With r2SCAN, we obtain for Mg2CdZnO4 (I-42m) an electron Frohlich coupling of 1.01, an electron polaron binding of 72 meV, an electron polaron mass of 0.34 m_e, a hole Frohlich coupling of 2.63, a hole polaron binding of 194 meV and a hole polaron mass of 4.0 m_e.